Computed values

Sb4(TeO4)(PO4)3 [Cm, monoclinic] was studied in vdW-DF-cx, where its unit cell volume equals 690.2 Å³, its number of formula units Z equals 2 and its volume per atom equals 14.38 Å³. magnesium aluminate [Cmcm, orthorhombic] was studied in SG4, where its unit cell volume equals 239.1 Å³ and its number of formula units Z equals 4. Within r²SCAN+rVV10, KZnP [P63/mmc, hexagonal] is found to have a unit cell volume (Z = 2) of 142.2 Å³. Within PBEsol, Ti3SiC4 [P-43m, cubic] is found to have a cell volume (Z = 1) of 97.96 Å³. Li2Ca2Mg2O5 [P-3m1, trigonal] was studied in PBE, where its cell volume V (Z = 1) equals 119.4 Å³. Sn2Pb2S3Se [Cm, monoclinic] was studied in HSE06, where its unit cell volume (16 atoms) equals 429.4 Å³ and its volume per atom equals 26.84 Å³. Within PBEsol, cubic BaZrO3 [Pm-3m] is found to have a unit cell volume of 73.05 Å³ and a number of atoms in the cell of 5. Within HSE06, Ti4InSiN2 [P-6m2, hexagonal] is found to have a cell volume of 104.8 Å³, a number of formula units Z of 1 and a volume per atom of 13.11 Å³. CaV3O8 [C2/m] was studied in HSE06, where its unit cell volume equals 322.1 Å³ and its number of atoms in the cell equals 24. Y3TaO7 [C2221] was studied in PBEsol, where its unit cell volume equals 576.5 Å³ and its number of formula units Z equals 4. γ-indium monoselenide [R3m, rhombohedral] was studied in PBE+D3, where its volume of the unit cell (hexagonal axes, 12 atoms) equals 356.0 Å³ and its volume per atom equals 29.67 Å³. Within r2SCAN, Fe3N2 [Pnma] (remark: doubtful) is found to have a volume of the unit cell of 180.1 Å³ and a number of formula units Z of 4. V8Ga4BC3 [R3m, rhombohedral] was studied in PBEsol, where its unit-cell volume (hexagonal axes, 48 atoms) equals 566.3 Å³ and its volume per atom equals 11.80 Å³. Within HSE06, Ti4AlSb [P-1, triclinic] is found to have a conventional cell volume of 102.8 Å³ and a number of formula units Z of 1. Ba2CaNBi [P4/mmm, tetragonal] was studied in r2SCAN, where its unit-cell volume equals 154.2 Å³, its number of formula units Z equals 1 and its volume per atom equals 30.83 Å³. Within PBEsol, La2Y2Ge2O [I4/mmm, tetragonal] is found to have a conventional cell volume of 330.2 Å³ and a number of atoms in the cell of 14. Na2Hf2O5 [P4/mmm, tetragonal] was studied in PBE, where its unit cell volume (9 atoms) equals 129.8 Å³. indium(I) iodide [Cmcm, orthorhombic] was studied in r²SCAN+rVV10+SOC, where its unit cell volume (Z = 4) equals 287.7 Å³. Within r2SCAN, Sr3YO4 [Pm-3m] is found to have a cell volume V (8 atoms) of 128.6 Å³. Within PBEsol, RbFeF6 [R-3m, rhombohedral] is found to have a volume of the unit cell (hexagonal axes, 24 atoms) of 369.5 Å³. InAl2P3 [I-4m2, tetragonal] was studied in GFN1-xTB (tight binding), where its unit-cell volume equals 277.0 Å³, its number of formula units Z equals 2 and its volume per atom equals 23.09 Å³. Within r2SCAN, MgHoSn [I4/mmm, tetragonal] is found to have a volume of the unit cell (Z = 4) of 306.5 Å³. Within PBEsol, HfCrN2 [P4/mmm, tetragonal] is found to have a unit-cell volume (4 atoms) of 41.06 Å³. Within r2SCAN, Ge3Sc2Se3Te3 [C2/m, monoclinic] is found to have a unit-cell volume (Z = 2) of 570.8 Å³. Within r2SCAN, Ag2CdGeTe4 [I-4m2, tetragonal] is found to have a cell volume of 414.4 Å³ and a number of atoms in the cell of 16. Within PET-OMat-S (machine-learned potential), Al4AsSb3 [P3m1, trigonal] is found to have a volume of the conventional unit cell of 228.1 Å³ and a number of formula units Z of 1. Within r2SCAN, TiGa2Al [I-4m2, tetragonal] is found to have a cell volume (Z = 2) of 123.6 Å³ and a volume per atom of 15.46 Å³. Sm2Zr2O5SeS [C2/m, monoclinic] was studied in r2SCAN, where its volume of the unit cell equals 770.9 Å³ and its number of atoms in the cell equals 44. NbRu2Ag [P4/mmm] was studied in PBEsol, where its cell volume V equals 59.35 Å³, its number of atoms in the cell equals 4 and its volume per atom equals 14.84 Å³. tetragonal strontium carbide was studied in LAK, where its unit-cell volume equals 116.2 Å³ and its number of formula units Z equals 2. Within r²SCAN+rVV10, InGeS3 [P-31m, trigonal] is found to have a unit-cell volume of 224.9 Å³ and a number of atoms in the cell of 10. CsAgHgTe2 [C2/m, monoclinic] was studied in r²SCAN+rVV10, where its unit-cell volume equals 722.6 Å³, its number of formula units Z equals 4 and its volume per atom equals 36.13 Å³.